Computed values

According to r2SCAN+U, Sc4Np4O11 in Pm has a total magnetic moment per atom of 0.00 Bohr magnetons per atom. At the MVS level, NaRhF6 in R-3 (+1% biaxial strain in the (0001) plane) shows a total magnetic moment per atom of 0.25 Bohr magnetons per atom. At the r²SCAN level, Ti2RuO in P6_3/mmc shows a total magnetic moment per atom of 0.00 Bohr magnetons per atom. At the r²SCAN level, FeCo2GaN in P4/mmm shows a total magnetic moment per atom of 0.00 Bohr magnetons per atom. At the GGA-PBEsol level, the (10-10) surface of InNiF6 in R-3 (5.8 Å film) shows a total magnetic moment per atom of 0.23 Bohr magnetons per atom. According to OFR2, MnAu5Sb in P4/mmm has a total magnetic moment per atom of 0.65 Bohr magnetons per atom. According to r2SCAN+U, NaGdCu6O8 in Pm-3 has a total magnetic moment per atom of 0.00 Bohr magnetons per atom. At the r²SCAN level, Sr2MnTe2F2 in P-4m2 shows a total magnetic moment per atom of 0.00 Bohr magnetons per atom.